Computed values

Formula & Space group & System & experimental value & Theory & Remark & Formation enthalpy [eV atom⁻¹] \\
\hline
BaSr4Mg & Amm2 & - & - & GGA-PBEsol & - & 0.0 \\
K2LiNp2S6 & C2/m & - & - & r²SCAN+rVV10 & - & -1.6 \\
half-Heusler TiNiPb & - & - & - & HSE06 & - & -0.3 \\
niobia & Cmmm, #65 & - & Nb2O5 (phase not stated): formation enthalpy = -2.8125 eV/atom (powder, 298.15 K) & r²SCAN & - & -2.9 \\
Mg2Pt3Cu & Cmmm & - & - & r²SCAN & - & -0.7 \\
C$_9$H$_{11}$FN$_2$O$_5$ & P2$_1$, #4 & - & - & r²SCAN+rVV10 & - & -0.5 \\
PuB$_4$O$_8$ & C2/c, #15 & - & - & r²SCAN & - & -2.8 \\
As2Se3 & R-3m & - & As2Se3 (phase not stated): formation enthalpy = -103 kJ/mol (single crystal, 298.15 K, uncertainty 21 kJ/mol, direct synthesis calorimetry) & r²SCAN+rVV10 & - & -0.1 \\
Ge$_9$C$_7$ & P3m1, #156 & - & - & r²SCAN+rVV10 & - & 0.8 \\
NbPt8 & I4/mmm & - & - & rMS-RPBEl & doubtful: it includes the strain energy of another functional's geometry & -0.4 \\
Ni$_2$RuInC & P4/mmm, #123 & - & - & r²SCAN & - & 0.0 \\
A15 triniobium germanide & Pm$\bar{3}$n, #223 & - & - & HSE06 & - & -0.4 \\
FeI$_3$Br$_4$ & Imm2, #44 & - & - & r²SCAN+U+rVV10 & - & -0.2 \\
ordered spinel Li$_2$NiMn$_3$O$_8$ & - & - & - & r²SCAN+U & - & -2.0 \\
SrGd$_{0.25}$Y$_{1.75}$O$_4$ & Pnma, #62 & random solid solution & - & r²SCAN & - & -3.6 \\
AgCuZnSiTe2Se2 & P1 & - & - & HSE06 & - & -0.4 \\